{"compound": "CsRbReO₄", "space_group": "I4̄", "method": "LDA", "volume of the unit cell [Å³]": 368.5, "number of formula units Z": 2}
{"compound": "CeMgScN₃", "space_group": "Imm2", "method": "r2SCAN", "volume of the unit cell [Å³]": 155.8, "number of formula units Z": 2, "volume per atom [Å³]": 12.98}
{"compound": "Ag2Al3", "space_group": "P-3m1", "method": "MACE-MPA-0 (machine-learned potential)", "unit cell volume (Z = 1) [Å³]": 91.94, "volume per atom [Å³]": 18.39}
{"compound": "Ni₇AuIn₄", "space_group": "P6̄m2", "method": "SCAN", "remark": "doubtful: the cell isn't fully relaxed", "unit cell volume [Å³]": 170.7, "number of formula units Z": 1, "volume per atom [Å³]": 14.22}
{"compound": "Fe₂Ni", "space_group": "Cmcm", "method": "MEAM (force field)", "remark": "doubtful: it relaxed to a cell whose proportions differ from the given one's by over 8%", "unit cell volume [Å³]": 139.7, "number of atoms in the cell": 12}
{"compound": "K₄ZnGa₁₂Sb₄P₆", "space_group": "I4̄3m", "method": "r2SCAN", "unit cell volume [Å³]": 1266, "number of atoms in the cell": 54}
{"compound": "hexagonal Li3Sb", "space_group": "P63/mmc", "method": "SCAN", "cell volume V (8 atoms) [Å³]": 157.6}
{"compound": "Ga₃AlSe₃S", "space_group": "P3m1", "method": "r2SCAN+D3(BJ)", "volume of the conventional unit cell [Å³]": 380.4, "number of atoms in the cell": 16}